MnFeCo2P2 in Pmc2_1, #26
functional: r2SCAN meta-GGA
DOS(E_F): 0.19 per eV per atom

Ti4InN2S in P-6m2, #187
functional: HSE06 hybrid DFT
remark: without LO-TO splitting
ω_max(Γ): 588 cm^-1

Er3Zn4Si4 in C2/m, #12
functional: r2SCAN meta-GGA
weighted surface energy γ̄ (Wulff shape): 1.06 J/m^2
percentage of total facet area from the dominant form in the equilibrium morphology: 35 %
flatness of the equilibrium crystal habit: 1.68
elongation of the Wulff shape: 1.04
sphericity Ψ of the equilibrium particle shape: 0.87
formation energy of a 5 nm nanoparticle: -0.377 eV/atom

Sr3Te2S in P-3m1, holes
functional: r2SCAN + spin-orbit coupling
S (900 K, doping 1e+18 cm⁻³): 582 μV K⁻¹
S (900 K, doping 1e+19 cm⁻³): 386 μV K⁻¹
S (900 K, doping 1e+20 cm⁻³): 204 μV K⁻¹
S (900 K, doping 1e+21 cm⁻³): 84 μV K⁻¹

Ir2ZnAl in Fm-3m
functional: r2SCAN meta-GGA
crystal density: 14.73 g/cm^3
ΔE vs. competing phases: 8 meV/atom
E_coh: 5.50 eV/atom
N(E_F): 0.22 per eV per atom

HfIr2Pt in P4/mmm, #123
functional: r2SCAN meta-GGA
K_0: 287 GPa

SrSc2Te4 in P2_1/m, #11, Ba_{Sr}, on 1 of 4 sublattice sites
functional: HSE06 hybrid DFT
theoretical widest band gap in the vicinity of the Fermi level: 0.808 eV
theoretical HOMO-LUMO gap: 0.808 eV

Cs2HoLuS4 in P-3m1, #164
functional: r2SCAN+rVV10
remark: 4f levels left out
ΔE_hull: 1 meV/atom
crystal density: 5.50 g/cm^3

NbRh5Zn4 in P4/mmm, #123
functional: r2SCAN meta-GGA
bare Drude plasma energy: 4.38 eV
minimum unscreened ħω_p over polarizations: 3.70 eV
energy of the lowest plasmon mode: 12.88 eV
α_s (opaque sample): 41 %
visible transmittance T_vis at a film thickness of 10 nm: 23 %
bandwidth of hyperbolic dispersion: 0.00 eV

Zr3Ni4Sb2As2 in I-42m, at 300 K
functional: r2SCAN meta-GGA
phonon frequency below which 50% of the heat is carried: 62 cm^-1
phonon frequency below which 90% of the heat is carried: 157 cm^-1

CrTiGeO6 in P4_2nm, #102
functional: r2SCAN+U
linear pressure coefficient of E_g: 13.0 meV/GPa
theoretical band gap volume deformation potential: -3.20 eV
theoretical V(∂E_g^dir/∂V): -3.42 eV
logarithmic volume derivative of the magnetic moment: 0.59
B: 246 GPa

FePd3 in P6_3/mmc, #194
functional: DFT (PBEsol)
electrical resistivity due to phonon scattering at 300 K along the least resistive direction: 4.05 μΩ cm
mean current spin polarization ⟨P⟩ (e-ph scattering only): 93 %
magnitude of the mean spin polarization P of the phonon-limited conductivity: 93 %
highest spin polarisation of the phonon-limited conductivity along any direction: 96 %

Mg5Pd4Pt in P4/mmm
functional: r2SCAN meta-GGA
atomic volume: 15.6 Å^3/atom

La3Co2In4 in P3, #143, neutral In_{Co} (9-fold site), supercell size: 27 atoms
functional: HISS
D(E) averaged from about 0.4 eV below to about 0.4 eV above E_F: 0.490 states/eV per atom

Si5C3Ge2 in I-4m2, #119
functional: DFT (PBEsol)
D(E) averaged from about 0.2 eV below to about 0.2 eV above E_F: 0.164 states/eV per atom

FrLiS in P4/nmm, #129
functional: r2SCAN+rVV10
elastic shear modulus: 15.6 GPa
E: 38.6 GPa
Poisson's ratio ν: 0.24
crystal density: 5.41 g/cm^3
B: 23.4 GPa
A^U: 1.7

La4CuSn8 in Pmm2, #25
functional: r2SCAN meta-GGA
La 5d projected DOS at the Fermi level (states/eV per La atom): 0.57
La 4f projected DOS at the Fermi level (states/eV per La atom): 0.069
Cu 3d projected DOS at the Fermi level (states/eV per Cu atom): 0.15
Sn 5s projected DOS at the Fermi level (states/eV per Sn atom): 0.030
Sn 5p projected DOS at the Fermi level (states/eV per Sn atom): 0.33

YMgAg(11-20) in P-62m, #189
functional: r2SCAN meta-GGA
surface energy per unit area: 1.07 J/m^2

W3MoTe2Se6 in P-6m2, #187
functional: HSE06 + spin-orbit coupling
intrinsic σ/τ along the a axis at 600 K: 0.00068 ×10¹⁸ per Ω m s
intrinsic σ/τ along the a axis at 900 K: 0.035 ×10¹⁸ per Ω m s

KCd4SbP2 in R-3m, #166
functional: r2SCAN+rVV10
5p-projected electron count per Sb site in the occupied bands: 4.7
antimony 5p band centre (filled states only, valence band top at zero): -2.78 eV
3p-projected electron count per P site in the occupied bands: 4.6
phosphorus 3p band centre (filled states only, valence band top at zero): -2.81 eV

Mg3TeO6 in R-3, #148
functional: r2SCAN meta-GGA
ε_∞: 3.11

orthorhombic BeSiN2 in Pna2_1, #33
functional: GW (G0W0@r2SCAN)
theoretical band-gap energy: 7.41 eV

Pd2AsO6 in P42/mnm
functional: r2SCAN meta-GGA
real permittivity ε′ at 633 nm: 3.7
imaginary permittivity ε″ at 633 nm: 4.1

Rb3Nd2SmTe6 in C2/m
functional: r2SCAN+rVV10 shifted to the HSE06 gap
remark: 4f levels left out
theoretical energy difference ΔE (absorption onset minus band gap): 0.76 eV
direct absorption edge (α = 10 μm⁻¹): 2.79 eV
direct absorption coefficient at 589 nm: 0.00 per μm
photovoltaic efficiency limit of a 0.5 μm film from direct optical transitions: 6.4 %